First-principles data

When schafarzikite-type ZnSb2O4 is calculated with r²SCAN, the Zn 3d orbital occupancy per atom is 9.9, the mean energy of the filled zinc 3d states measured from the valence band edge is -4.22 eV, the Sb 5s orbital occupancy per atom is 1.5, the mean energy of the filled antimony 5s states measured from the valence band edge is -6.11 eV, the Sb 5p orbital occupancy per atom is 1.6 and the mean energy of the filled antimony 5p states measured from the valence band edge is -3.37 eV. We ran r²SCAN on ThIn3 (space group Pm-3m) and found that its Th 6d orbital occupancy per atom is 3.1, its occupied Th 6d band centre relative to EF is -2.42 eV, its Th 5f orbital occupancy per atom is 0.4, its occupied Th 5f band centre relative to EF is -1.05 eV, its In 5s orbital occupancy per atom is 1.1 and its occupied In 5s band centre relative to EF is -5.34 eV. When MoPaCeO6 (space group #163) is calculated with r2SCAN+U, the Pa 5f orbital occupancy per atom is 1.5, the mean energy of the filled protactinium 5f states measured from the valence band edge is -2.90 eV, the Mo 4d orbital occupancy per atom is 4.0, the mean energy of the filled molybdenum 4d states measured from the valence band edge is -2.74 eV, the O 2p orbital occupancy per atom is 4.7 and the mean energy of the filled oxygen 2p states measured from the valence band edge is -3.38 eV. When AlLaTeO6 (space group #163) is calculated with r²SCAN, the Te 5s orbital occupancy per atom is 0.7, the mean energy of the filled tellurium 5s states measured from the valence band edge is -8.64 eV, the Te 5p orbital occupancy per atom is 1.3, the mean energy of the filled tellurium 5p states measured from the valence band edge is -4.78 eV, the O 2p orbital occupancy per atom is 5.0 and the mean energy of the filled oxygen 2p states measured from the valence band edge is -1.90 eV. When Cd2Rb2Te2Se (space group #12) is calculated with r2SCAN+rVV10, the Te 5p orbital occupancy per atom is 5.1, the mean energy of the filled tellurium 5p states measured from the valence band edge is -1.61 eV, the Se 4p orbital occupancy per atom is 5.3 and the mean energy of the filled selenium 4p states measured from the valence band edge is -1.08 eV. When Pt4TiHf2Sb4 (space group #121) is calculated with r²SCAN, the Sb 5s orbital occupancy per atom is 1.6, the mean energy of the filled antimony 5s states measured from the valence band edge is -9.90 eV, the Sb 5p orbital occupancy per atom is 3.6 and the mean energy of the filled antimony 5p states measured from the valence band edge is -3.43 eV. We ran r²SCAN on AgPt2Mg6 (space group #164) and found that its Pt 5d orbital occupancy per atom is 9.5, its occupied Pt 5d band centre relative to EF is -3.26 eV, its Ag 4d orbital occupancy per atom is 9.9 and its occupied Ag 4d band centre relative to EF is -5.66 eV. We ran r2SCAN+rVV10 on InSeCl (space group #14) and found that its In 5s orbital occupancy per atom is 1.0, its mean energy of the filled indium 5s states measured from the valence band edge is -5.32 eV, its In 5p orbital occupancy per atom is 1.5, its Se 4p orbital occupancy per atom is 4.4, its mean energy of the filled selenium 4p states measured from the valence band edge is -1.56 eV and its Cl 3p orbital occupancy per atom is 5.4. We ran r²SCAN on HfEuO3Cl (space group #12) and found that its O 2p orbital occupancy per atom is 4.9, its mean energy of the filled oxygen 2p states measured from the valence band edge is -2.08 eV, its Cl 3p orbital occupancy per atom is 5.4 and its mean energy of the filled chlorine 3p states measured from the valence band edge is -1.87 eV. When Eu7Cl2F12 (space group #174) is calculated with r²SCAN, the Eu 5d orbital occupancy per atom is 0.7, the mean energy of the filled europium 5d states measured from the valence band edge is -7.92 eV, the Eu 4f orbital occupancy per atom is 7.0, the mean energy of the filled europium 4f states measured from the valence band edge is -0.24 eV, the Cl 3p orbital occupancy per atom is 5.4 and the mean energy of the filled chlorine 3p states measured from the valence band edge is -6.46 eV. When TlCsSiSeS2 (space group #12) is calculated with r2SCAN+rVV10, the Cs 5p orbital occupancy per atom is 6.0, the mean energy of the filled cesium 5p states measured from the valence band edge is -7.83 eV, the Tl 6s orbital occupancy per atom is 1.9, the mean energy of the filled thallium 6s states measured from the valence band edge is -3.87 eV, the Tl 6p orbital occupancy per atom is 1.0 and the Si 3p orbital occupancy per atom is 2.2. We ran r²SCAN on PtIr2Rh2 (space group #164) and found that its Rh 4d orbital occupancy per atom is 8.2, its occupied Rh 4d band centre relative to EF is -3.07 eV, its Ir 5d orbital occupancy per atom is 7.8, its occupied Ir 5d band centre relative to EF is -4.08 eV, its Pt 5d orbital occupancy per atom is 8.9 and its occupied Pt 5d band centre relative to EF is -3.84 eV. When Cu2CrTi3(PO4)6 (space group P1) is calculated with r2SCAN+U, the Cu 3d orbital occupancy per atom is 9.5, the occupied Cu 3d band centre relative to EF is -2.80 eV, the Cr 3d orbital occupancy per atom is 4.0, the occupied Cr 3d band centre relative to EF is -3.21 eV, the Ti 3d orbital occupancy per atom is 1.9 and the occupied Ti 3d band centre relative to EF is -5.78 eV. We ran r²SCAN on NiZr2As (space group #38) and found that its As 4p orbital occupancy per atom is 3.8 and its occupied As 4p band centre relative to EF is -4.30 eV. When Ir2La6SeS3 (space group #12) is calculated with r2SCAN+rVV10, the Se 4p orbital occupancy per atom is 4.5, the occupied Se 4p band centre relative to EF is -4.14 eV, the S 3p orbital occupancy per atom is 4.6 and the occupied S 3p band centre relative to EF is -4.21 eV. We ran r²SCAN on Fe6AlGe (space group Cmmm) and found that its Fe 3d orbital occupancy per atom is 6.8, its occupied Fe 3d band centre relative to EF is -2.76 eV, its Al 3p orbital occupancy per atom is 2.6, its occupied Al 3p band centre relative to EF is -3.97 eV, its Ge 4s orbital occupancy per atom is 1.5 and its occupied Ge 4s band centre relative to EF is -9.92 eV. We ran r2SCAN+rVV10 on AcLiFr2Cl6 (space group #225) and found that its Ac 6d orbital occupancy per atom is 1.7, its Ac 5f orbital occupancy per atom is 0.5, its mean energy of the filled actinium 5f states measured from the valence band edge is -0.96 eV, its Cl 3p orbital occupancy per atom is 5.6 and its mean energy of the filled chlorine 3p states measured from the valence band edge is -0.86 eV. When LaTiSbO6 (space group Pna21) is calculated with r²SCAN, the Sb 5s orbital occupancy per atom is 0.7, the mean energy of the filled antimony 5s states measured from the valence band edge is -7.55 eV, the Sb 5p orbital occupancy per atom is 1.0, the mean energy of the filled antimony 5p states measured from the valence band edge is -4.44 eV, the O 2p orbital occupancy per atom is 4.9 and the mean energy of the filled oxygen 2p states measured from the valence band edge is -1.99 eV. When CaRhAs2 (space group Cmcm) is calculated with r²SCAN, the Rh 4d orbital occupancy per atom is 8.4, the occupied Rh 4d band centre relative to EF is -2.95 eV, the As 4s orbital occupancy per atom is 1.7, the occupied As 4s band centre relative to EF is -11.40 eV, the As 4p orbital occupancy per atom is 3.8 and the occupied As 4p band centre relative to EF is -3.64 eV. When Ga4Zn3MgBa2 (space group #115) is calculated with r²SCAN, the Ba 5p orbital occupancy per atom is 6.0, the occupied Ba 5p band centre relative to EF is -13.30 eV, the Zn 3d orbital occupancy per atom is 10, the occupied Zn 3d band centre relative to EF is -7.21 eV, the Ga 4s orbital occupancy per atom is 1.6 and the occupied Ga 4s band centre relative to EF is -5.84 eV. When PdCaLiF6 (space group #102) is calculated with r²SCAN, the Pd 4d orbital occupancy per atom is 7.9, the mean energy of the filled palladium 4d states measured from the valence band edge is -3.05 eV, the F 2p orbital occupancy per atom is 5.7 and the mean energy of the filled fluorine 2p states measured from the valence band edge is -3.71 eV. When Sr2Re6S11 (space group R-3c) is calculated with r²SCAN, the Re 5d orbital occupancy per atom is 5.5, the mean energy of the filled rhenium 5d states measured from the valence band edge is -3.64 eV, the S 3p orbital occupancy per atom is 4.6 and the mean energy of the filled sulfur 3p states measured from the valence band edge is -3.57 eV. We ran r²SCAN on OsYb2B6 (space group #55) and found that its Yb 5d orbital occupancy per atom is 2.0, its occupied Yb 5d band centre relative to EF is -4.59 eV, its Yb 4f orbital occupancy per atom is 13.3, its occupied Yb 4f band centre relative to EF is -1.16 eV, its Os 5d orbital occupancy per atom is 6.6 and its occupied Os 5d band centre relative to EF is -3.23 eV. When UCaNa2Cl8 (space group #10) is calculated with r2SCAN+U, the U 6d orbital occupancy per atom is 2.1, the U 5f orbital occupancy per atom is 2.7, the mean energy of the filled uranium 5f states measured from the valence band edge is -0.77 eV, the Cl 3p orbital occupancy per atom is 5.5 and the mean energy of the filled chlorine 3p states measured from the valence band edge is -2.06 eV.